When Sn₂GeTe₃ (space group Immm) is calculated with r2SCAN+rVV10, the CIE L* is 89, the a* (CIELAB colour) is 4, the b* coordinate in CIELAB colour space is -3 and the chroma C* is 5.
When Rh₆Sc₂C (space group Fm-3m) is calculated with r²SCAN, the CIE L* is 78, the a* (CIELAB colour) is -4, the b* coordinate in CIELAB colour space is -2 and the chroma C* is 4.
When Ir₃PdSe₈ (space group C2/m) is calculated with r2SCAN+rVV10, the CIE L* is 72, the a* (CIELAB colour) is -1, the b* coordinate in CIELAB colour space is 5 and the chroma C* is 5.
We ran r²SCAN on RuCoSc₂ (space group Fm-3m) and found that its CIE L* is 74, its a* (CIELAB colour) is 4, its b* coordinate in CIELAB colour space is 4 and its chroma C* is 6.
When Ru₅MoNb₂B₂ (space group P4/mbm) is calculated with r²SCAN, the CIE L* is 81, the a* (CIELAB colour) is -1, the b* coordinate in CIELAB colour space is -2 and the chroma C* is 2.
When PtTa₂Se₄S₂ (space group C2/m) is calculated with r2SCAN+rVV10, the CIE L* is 65, the a* (CIELAB colour) is 0.00, the b* coordinate in CIELAB colour space is -1 and the chroma C* is 1.
When MnCo2Zn2 (space group R-3m) is calculated with r²SCAN, the CIE L* is 75, the a* (CIELAB colour) is 2, the b* coordinate in CIELAB colour space is -2 and the chroma C* is 3.
We ran r²SCAN on Bi₂PbO₆ (space group P4₂/mnm) and found that its CIE L* is 46, its a* (CIELAB colour) is -2, its b* coordinate in CIELAB colour space is -6 and its chroma C* is 6.
We ran r²SCAN on Au₂Li (space group Cmcm) and found that its CIE L* is 87, its a* (CIELAB colour) is -4, its b* coordinate in CIELAB colour space is 13 and its chroma C* is 14.
We ran r²SCAN on ScTi3Sn2C2 (space group P3m1) and found that its CIE L* is 76, its a* (CIELAB colour) is 1, its b* coordinate in CIELAB colour space is 4 and its chroma C* is 4.
We ran r²SCAN on In₈Ba₃Ge₃ (space group Immm) and found that its CIE L* is 84, its a* (CIELAB colour) is 0.00, its b* coordinate in CIELAB colour space is 0.00 and its chroma C* is 0.00.
When Au₃Ca₂Si (space group Cm) is calculated with r²SCAN, the CIE L* is 79, the a* (CIELAB colour) is 1, the b* coordinate in CIELAB colour space is 1 and the chroma C* is 1.
When ScMg6Ag (space group P4/mmm) is calculated with r²SCAN, the CIE L* is 88, the a* (CIELAB colour) is 1, the b* coordinate in CIELAB colour space is 1 and the chroma C* is 2.
We ran r²SCAN on Zn3Al (space group P4/mmm) and found that its CIE L* is 91, its a* (CIELAB colour) is 4, its b* coordinate in CIELAB colour space is -2 and its chroma C* is 5.
We ran r2SCAN+rVV10 on FeN₂Se₂ (space group C2/m) and found that its CIE L* is 61, its a* (CIELAB colour) is 11, its b* coordinate in CIELAB colour space is -5 and its chroma C* is 12.
When ZnIrZrSc (space group F-43m) is calculated with r²SCAN, the CIE L* is 69, the a* (CIELAB colour) is 7, the b* coordinate in CIELAB colour space is 2 and the chroma C* is 7.